Calculated properties

Cu2Al3 in P-3m1 / SOGGA11 / volume of the unit cell (Z = 1) 78.56 Å³
PdAu6Sn in I4/mmm / OFR2 / volume of the unit cell (Z = 2) 277.3 Å³
Rh2ZnB2 in I4/mmm / r2SCAN-L / volume of the unit cell 110.5 Å³ / number of atoms in the cell 10
Ba8RhP3Br4 in R-3m / r2SCAN+rVV10 / volume of the unit cell (hexagonal axes) 1735 Å³ / number of formula units Z 3
Ti3W in Cmcm / EAM (force field) / volume of the unit cell (16 atoms) 276.7 Å³
ZnF2 in Fm-3m / PBEsol / volume of the unit cell (Z = 4) 124.3 Å³
Ca2HfO4 in Pbam / HSE06 / volume of the unit cell (14 atoms) 184.1 Å³ / volume per atom 13.15 Å³
delta-WN in P-6m2 / HSE06 / volume of the unit cell (2 atoms) 20.07 Å³
LiO2I in P42/ncm / r2SCAN+D3(BJ) / volume of the unit cell (Z = 4) 221.7 Å³
NbTeS in R3m / r2SCAN+rVV10 / volume of the unit cell (hexagonal axes, 9 atoms) 209.6 Å³
Ti2ZnIn in P4/mmm / r2SCAN / volume of the unit cell 69.44 Å³ / number of formula units Z 1 / volume per atom 17.36 Å³
LiTl11Sr12Br24Cl12 in Cm / r2SCAN+rVV10 / volume of the unit cell (Z = 2) 3950 Å³
Zr2IrAl3 in P63/mmc / r2SCAN / volume of the unit cell 204.1 Å³ / number of atoms in the cell 12 / volume per atom 17.01 Å³
hexagonal RhB / MS-PBEl / volume of the unit cell (Z = 2) 40.36 Å³
Si5C in Imm2 / MEAM (force field) / volume of the unit cell 201.3 Å³ / number of atoms in the cell 12 / volume per atom 16.78 Å³
LaAgO2 in P63/mmc / WC / volume of the unit cell (8 atoms) 152.6 Å³ / volume per atom 19.08 Å³
ZnPb4SSe4 in Imm2 / LDA / volume of the unit cell 510.7 Å³ / number of formula units Z 2 / volume per atom 25.53 Å³
Zn2STe in R3m / PBEsol / volume of the unit cell (hexagonal axes, 12 atoms) 280.1 Å³
CaIn2O4 in Fd-3m / r2SCAN / volume of the unit cell (Z = 8) 799.2 Å³
SrVNiAs2 in I-4m2 / MACE-MPA-0 (machine-learned potential) / volume of the unit cell 199.7 Å³ / number of atoms in the cell 10 / volume per atom 19.97 Å³
Hf5Os4Co in P4/mmm / r2SCAN / volume of the unit cell 166.8 Å³ / number of atoms in the cell 10 / volume per atom 16.68 Å³
Cd4S3Te in Cmmm / OFR2 / volume of the unit cell 347.7 Å³ / number of atoms in the cell 16 / volume per atom 21.73 Å³
Ge3Bi2Te6 in R3m / r2SCAN+rVV10 / volume of the unit cell (hexagonal axes) 1009 Å³ / number of formula units Z 3
PbNi2Sn2O7 in I4/mmm / r2SCAN (remark: not the ground state) / volume of the unit cell 287.5 Å³ / number of atoms in the cell 24
Hg5Se4Te in R3m / r2SCAN / volume of the unit cell (hexagonal axes) 921.2 Å³ / number of formula units Z 3 / volume per atom 30.71 Å³
KBiSSe in R3m / PET-OMAD-S+D3(BJ) (machine-learned potential) / volume of the unit cell (hexagonal axes) 321.4 Å³ / number of formula units Z 3
Sc7Zr3S12 in P-3 / r2SCAN+rVV10 / volume of the unit cell (22 atoms) 424.4 Å³
BaInP in Pnma / r2SCAN / volume of the unit cell 364.9 Å³ / number of formula units Z 4
Hf4PtSi3 in Pm / MACE-MPA-0 (machine-learned potential) / volume of the unit cell 141.1 Å³ / number of formula units Z 1
rock-salt PbTe in Fm-3m / BEEF-vdW / volume of the unit cell (Z = 4) 292.7 Å³
Sc2Mg2Rh7P6 in Pn-3m / r2SCAN / volume of the unit cell 492.0 Å³ / number of atoms in the cell 34
MnIn14GeTe8Se16 in P1 / r2SCAN+rVV10 / volume of the unit cell (Z = 1) 1328 Å³